crystal & symmetry & method & result \\
\hline
LuLi4 & I4/m & PBEsol & unit-cell volume (Z = 2) 210.0 Å³; volume per atom 21.00 Å³ \\
Li2Cl3 & R-3c & LDA & cell volume V (hexagonal axes) 512.6 Å³; number of atoms in the cell 30 \\
Re2C & P63/mmc & r2SCAN & conventional cell volume 69.06 Å³; number of atoms in the cell 6; volume per atom 11.51 Å³ \\
BrCrHoO$_4$ & C2/m, No. 12 & r2SCAN+U & cell volume V (28 atoms) 455.3 Å³ \\